{"formula": "Bi4Ta2O11", "sg": "P-1, #2", "xc": "r²SCAN", "electron mass in the lightest direction [mₑ]": 1.57, "electron mass in the heaviest direction [mₑ]": 20.76, "density-of-states mass of the electrons [mₑ]": 4.43, "electrons' distance to the next band at their edge [eV]": 0.15, "electrons' least distance to the next band, among the states near their edge [eV]": 0.01, "distance from the electrons' edge to the other spin's [eV]": 0.00}